First-principles data

- Cu$_{6}$MnO$_{8}$ [Fm$\bar{3}$m]: HSE06 hybrid DFT calculated band gap in one spin channel 1.28 eV
- Ca$_{3}$Co$_{6}$Fe$_{2}$O$_{24}$Sr$_{5}$ [P1]: HSE06 hybrid DFT calculated band gap in one spin channel 1.88 eV